At the DFT (PBE) level, trigonal AlGa5N6 (space group P3m1) shows a unit cell volume of 139.0 Å³ and a number of atoms in the cell of 12.